| compound | symmetry | functional | gallium 4p occupation number per atom | mean energy of the filled gallium 4p states measured from the Fermi level [eV] |
|---|---|---|---|---|
| Ag5Zn4Ga2 | C2/m | DFT-r2SCAN | 3.0 | -3.83 |